First-principles data

Calculations on BaAlRuO6 in P312 with r2SCAN meta-GGA yield a Pugh's ductility index (B/G) of 2.49, a longitudinal wave velocity of 5.44 km s⁻¹, a sound velocity vT (shear mode) of 2.78 km s⁻¹, a mean sound velocity vm of 3.12 km s⁻¹, a Debye temperature of 385 K and a glass limit of κ_lat of 1.1 W m⁻¹ K⁻¹.
Calculations on C₇H₃NO₄Pb in P2₁/c with r2SCAN+rVV10 yield a number of electrons in occupied 2p states per O atom of 4.7, a band center ε_2p − E_VBM of occupied O states of -3.16 eV, a number of electrons in occupied 2p states per N atom of 3.6, a band center ε_2p − E_VBM of occupied N states of -4.28 eV, a number of electrons in occupied 1s states per H atom of 0.7 and a band center ε_1s − E_VBM of occupied H states of -6.05 eV.
With HSE06 hybrid DFT, we obtain for Na2LaAcSe4 in P2/m a calculated lowest direct bandgap of 2.94 eV, a calculated Eg (with SOC) of 2.81 eV and a calculated lowest direct bandgap including spin-orbit interaction of 2.84 eV.
Calculations on Ra2LuPuO6 in Fm-3m with r2SCAN meta-GGA yield a magnetic moment of 0.00 μB per atom.
Calculations on Y₂CoPt₄Ge₃ in P-4m2 with r2SCAN meta-GGA yield a ρλ along the worst axis of 32.1 ×10⁻¹⁶ Ω m² and a degree of transport spin polarisation of 12 %.
With r2SCAN meta-GGA, we obtain for ThCr2Si2-type SrPd₂Sb₂ (103) (Pd-terminated, with Sb beneath) a surface energy σ of 0.53 J m⁻².
With r2SCAN meta-GGA, we obtain for Y₃RhC₄ in Immm a second-order elastic constant C44 of 89.2 GPa, a second-order elastic constant C55 of 96.1 GPa and a second-order elastic constant C66 of 109 GPa.
Calculations on Na₂CdTiF₈ in Cmmm with r2SCAN meta-GGA yield a shortest Ti–F distance of 1.86 angstrom, a shortest Cd–F distance of 2.05 angstrom and a shortest Na–F distance of 2.22 angstrom.
With r2SCAN+rVV10 with HSE06 band edges, we obtain for a fluorine-for-tellurium substitution in Zn₂TeSe in P-4m2 a zero-phonon transition energy for electron capture by the q = 0 defect of 1.18 eV, a mean energy of the phonons coupled to electron capture by a center of charge 0 of 13 meV and a classical ΔEb for nonradiative electron capture at charge 0 of 0.00 eV.
With r2SCAN+rVV10, we obtain for PtTiS₄ (10-14) in P-3m1 a surface energy σ of 0.76 J m⁻².
With r2SCAN with HSE06 band edges, we obtain for a magnesium vacancy defect in MgS₂O₇ in P-1 (site 1a at 0 0 0) (remark: further charges may be stable) a zero-phonon transition energy for electron capture by the q = -1 defect of 4.72 eV, a structural relaxation energy after a defect of charge -1 captures an electron of 1.67 eV, a mean energy of the phonons coupled to electron capture by a center of charge -1 of 101 meV, a lower-bound estimate of the Huang–Rhys parameter S for electron trapping in charge state -1 of 16.5, a classical ΔEb for nonradiative electron capture at charge -1 of 1.40 eV and an emission peak energy for radiative electron capture in charge state -1 of 3.05 eV.
With HSE06 hybrid DFT, we obtain for a nitrogen-for-oxygen substitution in CuBO₂ in I-42d a transition level ε(0/-) measured from the VBM of 1.29 eV and a transition level ε(0/-) measured down from the CBM of 1.61 eV.
With r2SCAN meta-GGA, we obtain for MgCdO₂ in I-42d (remark: doubtful) a phonon thermal conductivity κph in the plane normal to c at 300 K of 12.98 W m⁻¹ K⁻¹ and a κL,c(300 K) of 13.06 W m⁻¹ K⁻¹.
Calculations on TaB on β-Ga2O3(001) with r2SCAN meta-GGA yield an interface energy E_int of 2.21 J m⁻².
Calculations on K₂NaNpSe₄ in P2/m with r2SCAN+rVV10 yield a mean atomic volume of 28.9 Å^3/atom.
With r2SCAN meta-GGA, we obtain for LiH₂AsO₄ (010) in Pna2₁ (Li-terminated, with 2 O beneath) a surface energy σ of 0.42 J m⁻².
Calculations on Ti₄Co₃Cu in Pmmm with DFT (PBEsol) yield a lowest Γ-point phonon frequency excluding acoustic modes (imaginary reported as negative) of -42.24 cm^-1.
With PET-MAD-S 1.6+D3(BJ) (machine-learned potential), we obtain for Hf₃N₄ in Pnma (remark: without LO-TO splitting) an ω_max(Γ) of 792 cm^-1.
Calculations on LaCr₂C₂ in I4/mmm with r2SCAN meta-GGA yield an EFG tensor eigenvalue Vzz for La of -18.0 ×10²¹ V/m², an EFG asymmetry parameter η at the La site of 0.00, a magnitude of the La quadrupole coupling constant of 89.6 MHz, a frequency of the uppermost La NQR line of 19.2 MHz, an EFG tensor eigenvalue Vzz for Cr of 2.96 ×10²¹ V/m² and an EFG asymmetry parameter η at the Cr site of 0.00.
Calculations on Sr₈PdN₄ in R-3m with r2SCAN+rVV10 (remark: metallic, and in good metals electrons carry most of the heat) yield a Pugh's ductility index (B/G) of 2.00, a longitudinal wave velocity of 3.77 km s⁻¹, a sound velocity vT (shear mode) of 2.07 km s⁻¹, a mean sound velocity vm of 2.31 km s⁻¹, a Debye temperature of 227 K and a glass limit of κ_lat of 0.48 W m⁻¹ K⁻¹.
Calculations on CaCu₃ in R-3m with PET-OMat-S (machine-learned potential) yield a lowest Γ-point phonon frequency excluding acoustic modes (imaginary reported as negative) of 76.79 cm^-1.
With r2SCAN meta-GGA, we obtain for NiPt₂ in Pnma a relative change in magnetic moment per unit volumetric strain, (dM/M)/(dV/V) of 0.52 and a bulk modulus under hydrostatic loading of 223 GPa.
Calculations on beta-NaBH₄ in P4₂/nmc with r2SCAN shifted to the HSE06 gap yield a long-wavelength index of refraction of 1.57, a high-frequency dielectric constant of 2.45, a refractive index at a wavelength of 589 nm of 1.58, a long-wavelength refractive-index anisotropy of 0.010, a Δn(589 nm) of 0.011 and an Abbe number of 48. Experimentally, NaBH4 (Fm-3m) has a refractive index of 1.542 (at 589 nm, 298 K).
Calculations on Mg₆Pd in Cmcm with r2SCAN meta-GGA yield a mass per unit volume of 2.91 g cm⁻³, an energy above the convex hull of competing phases of 6 meV atom⁻¹, an E_coh per atom of 2.30 eV/atom and a density of states at the Fermi energy of 0.35 per eV per atom.